## Y2RhIrAl (space group Imm2)
DFT-r2SCAN results
cell volume V: 201.3 Å³
number of atoms in the cell: 10

## CdI2-type HfS2
r²SCAN+D3(BJ) results
unit cell volume (3 atoms): 66.55 Å³

## CsHgSb (space group P6_3/mmc)
DFT-r2SCAN results
volume of the conventional unit cell: 244.3 Å³
number of formula units Z: 2

## ZrW2N3 (space group Cmc2_1)
DFT-r2SCAN results
unit cell volume (Z = 4): 259.4 Å³